Simulation summary

With DFT (r2SCAN), we obtain for dolomite-type MgSn(BO3)2 an rms vibrational amplitude of magnesium in the c direction at 298 K of 0.072 Å, a u_rms of Mg perpendicular to c at 298 K of 0.070 Å, an rms vibrational amplitude of tin in the c direction at 298 K of 0.059 Å, a u_rms of Sn perpendicular to c at 298 K of 0.053 Å, an rms vibrational amplitude of boron in the c direction at 298 K of 0.072 Å and a u_rms of B perpendicular to c at 298 K of 0.061 Å.

With DFT (r2SCAN), we obtain for LiBaGaAs2 (lithium barium gallium arsenide) in #12 an electric field gradient Vzz at Li of 0.056 ×10²¹ V/m², an asymmetry parameter of the electric field gradient at Li of 0.62, a modulus of the lithium nuclear quadrupole coupling e²Qq/h of 0.054 MHz, a Li NQR frequency ν_NQR (highest line) of 0.029 MHz, an electric field gradient Vzz at Ba of -5.36 ×10²¹ V/m² and an asymmetry parameter of the electric field gradient at Ba of 0.66.

With DFT (r2SCAN), we obtain for NaHF2 in Pnnm (at 300 K) a third-order force as a percentage of the second-order force for classical thermal displacements of 26 and a 100 × κC/(κP + κC) of 6.

Calculations on EuSb2F12 in #5 with r2SCAN+rVV10 yield an electric field gradient Vzz at Eu of -3.20 ×10²¹ V/m², an asymmetry parameter of the electric field gradient at Eu of 0.36, a modulus of the europium nuclear quadrupole coupling e²Qq/h of 69.8 MHz, a Eu NQR frequency ν_NQR (highest line) of 20.4 MHz, an electric field gradient Vzz at Sb of 5.69 ×10²¹ V/m² and an asymmetry parameter of the electric field gradient at Sb of 0.24.

With DFT (r2SCAN), we obtain for Co74Ga5P21 metallic glass (remark: a learned potential made the glass) a harmonic specific heat at 100 K of 0.234 kJ/(kg K), a harmonic specific heat at 150 K of 0.323 kJ/(kg K), a harmonic specific heat at 200 K of 0.372 kJ/(kg K), a harmonic specific heat at 250 K of 0.401 kJ/(kg K), a harmonic specific heat at room temperature of 0.418 kJ/(kg K) and a harmonic specific heat at 400 K of 0.438 kJ/(kg K).

Calculations on Mg2HgTe3 (magnesium mercury telluride) in #9 with r2SCAN+rVV10 yield a compression modulus of 40 GPa.

Calculations on BaGe in P212121 with DFT (r2SCAN) yield a mass per unit volume of 5.35 g/cm³ and a cohesive energy of the solid of 3.63 eV/atom.

With DFT (r2SCAN), we obtain for NdHO in P4/nmm a high-frequency relative permittivity of 4.59, an ionic part of the relative permittivity of 11.0, a real part of the refractive index of 2.14, a refractive index anisotropy (Δn) of 0.036, a normal-incidence reflectivity from ε∞ of 0.132 and an electronic polarisability of 5.65 Å³ per formula unit.

With PET-OMat-S (machine-learned potential), we obtain for BaPbSe2 (barium lead selenide) in #166 a GH of 21.69 GPa, an isotropic Young's modulus in the Voigt–Reuss–Hill (VRH) scheme of 55.23 GPa, a C11 of 66.41 GPa, a C12 of 22.81 GPa, a C13 of 31.77 GPa and a C33 of 59.95 GPa.

With DFT (LDA), we obtain for the (001) surface plane of Ca4IrPt intermetallic in #15 (film thickness 5.2 Å) a computed band-gap energy of 0.00 eV.

With DFT (r2SCAN), we obtain for the (3-2-12) surface of Sr6YGa(BO3)6 in R-3 (ending in O over O and 2 O) a surface relaxation Δz of the outer O atoms (relative to the slab center, outward positive) of -0.50 Å.

Calculations on Sr2Au3ZnGe4 (strontium gold zinc germanide) in #115 with DFT (r2SCAN) yield a ħω_p,a of 5.2 eV and a ħω_p,c of 3.4 eV.